DFT results

According to PET-OMAD-S (machine-learned potential), Al5N3P2 (R-3m, #166) has a volume of the unit cell (hexagonal axes) of 327.1 Å³ and a number of formula units Z of 3.
At the PET-OMAD-S (machine-learned potential) level, AlIn4BAs6 (P3m1, #156) shows a volume of the conventional unit cell (Z = 1) of 298.9 Å³ and a volume per atom of 24.91 Å³.
According to DFT (PBEsol), WSi (Pm-3m, #221) has a unit cell volume of 27.90 Å³ and a number of atoms in the cell of 2.
According to SevenNet-0 (machine-learned potential), Cu3InO2 (R-3m, #166) (remark: doubtful: it relaxed to a cell whose proportions differ from the given one's by over 8%) has a unit cell volume (hexagonal axes, 18 atoms) of 265.5 Å³ and a volume per atom of 14.75 Å³.
According to DFT (r2SCAN), Mg2SbN3 (C2/c, #15) has a volume of the conventional unit cell of 254.9 Å³ and a number of atoms in the cell of 24.
At the DFT (PBE) level, InCuBr4 (I-4, #82) shows a conventional cell volume (12 atoms) of 440.3 Å³ and a volume per atom of 36.69 Å³.
At the hybrid DFT (HSE06) level, Sr3BaO3 (Imm2, #44) shows a unit cell volume (28 atoms) of 775.1 Å³ and a volume per atom of 27.68 Å³.
At the DFT (PBE) level, Al4IrNdSi2 (P4/mmm, #123) shows a unit cell volume of 146.0 Å³ and a number of atoms in the cell of 8.